DFT results

Calculations on orthorhombic Ba3CrN3 (space group Cmcm, #63) with HSE06 yield a calculated smallest direct gap of 0.21 eV.
With r²SCAN+U, we obtain for tetragonal CsKNp2O7 (space group P4/mmm, #123) a calculated smallest direct gap of 2.05 eV and a calculated band gap with SOC of 1.30 eV.
With HSE06, we obtain for orthorhombic K4CuCl5 (space group Cmcm, #63) a calculated smallest direct gap of 4.10 eV.
Calculations on CoCO3 (space group Cmcm) with HSE06 yield a calculated smallest direct gap of 4.71 eV.